Simulation summary

At the DFT (r2SCAN) level, NiPd<sub>5</sub>Se<sub>8</sub> in F-43m, #216 shows an imaginary part of the interband dielectric function at 0.5 eV of 52, an imaginary part of the interband dielectric function at 0.75 eV of 45, an imaginary part of the interband dielectric function at 1 eV of 34, an imaginary part of the interband dielectric function at 1.25 eV of 37, an imaginary part of the interband dielectric function at 1.5 eV of 30 and an imaginary part of the interband dielectric function at 2 eV of 17.
According to hybrid DFT (HSE06), CaFeO<sub>4</sub> in I-4, #82 (at the lattice parameters of CaRuO<sub>4</sub>) has a calculated band gap of 3.04 eV.
At the PET-OMat-S (machine-learned potential) level, InGa3N2Sb2 in C2 shows an incompressibility of 78 GPa.
According to hybrid DFT (HSE06), HoNaO<sub>8</sub>SeW in I-4, #82 (remark: 4f levels left out) has a calculated smallest direct gap of 6.01 eV, a calculated fundamental gap including spin–orbit effects of 5.99 eV and a calculated E<sub>g</sub>^dir (with SOC) of 5.99 eV.
At the DFT (r2SCAN) level, La3AgZn3 in Imm2 shows an occupation n_3d per Zn atom of 9.9 and a centroid of the occupied Zn 3d PDOS (E<sub>F</sub> = 0) of -7.26 eV.
At the r2SCAN+rVV10 level, Mo(100)/Mo<sub>3</sub>Si(100) shows a separation work of 5.00 J/m^2, a d<sub>min</sub> (film–substrate) of 2.45 Å and a V<sub>CPD</sub> of -0.0137 eV.
At the DFT (r2SCAN) level, Ba5Nb4O15 in P-3m1 shows a thermal expansion coefficient along the a axis at 300 K of 12.5 10⁻⁶/K, an axial thermal expansivity (1/b)(db/dT) at 300 K of 12.5 10⁻⁶/K and a linear thermal expansion coefficient along the c axis at 300 K of 13.7 10⁻⁶/K.
According to DFT (r2SCAN), La<sub>3</sub>Rh<sub>4</sub>Sb<sub>4</sub> in Immm, #71 has an imaginary part of the interband dielectric function at 3 eV of 11 and an imaginary part of the interband dielectric function at 5 eV of 8.5.
At the DFT (r2SCAN) level, Cu<sub>2</sub>PSn in Pmmn, #59 shows a reflectance (λ = 450 nm) of 67 %, a reflectance (λ = 550 nm) of 72 %, a reflectance (λ = 633 nm) of 75 % and a reflectance (λ = 650 nm) of 75 %.
According to DFT (r2SCAN), CaLaMg2Sn2 in P-3m1 has an unscreened free-carrier plasma energy ħω_p of 3.25 eV, a lowest of the three principal unscreened plasma energies of 1.45 eV, an energy of the lowest plasmon mode of 12.21 eV, a solar absorptivity of the opaque material of 50 %, a luminous transmittance T<sub>lum</sub> for a 10 nm thin film of 26 % and a width of the energy range where the principal components of Re ε differ in sign of 0.21 eV.
At the CHGNet 0.3.0 (machine-learned potential) level, L12 Ni3Ge in Pm-3m (-1.5% biaxial strain in the (111) plane) shows a frequency of the lowest Γ-point optical mode (negative values denote imaginary frequencies) of 14.42 1/cm.
At the DFT (r2SCAN) level, the (112) surface of CuAu-ordered GaAlN2 in P-4m2 (ending in GaAlN2 over GaAlN2, from the bulk band edges) shows an E<sub>vac</sub> − E<sub>CBM</sub> of 2.83 eV.